DFT results

r2SCAN gives the Mössbauer signal from 189Os nuclei in Nb2OsPtSn2 in I-42d, No. 122 an isomer shift δ at the Os site referred to the iridium-189 source of -0.73 mm/s.
r2SCAN predicts that the Mössbauer signal from 189Os nuclei in CeOs2B2 in Fddd, No. 70 has an isomer shift δ at the Os site referred to the iridium-189 source of -0.92 mm/s.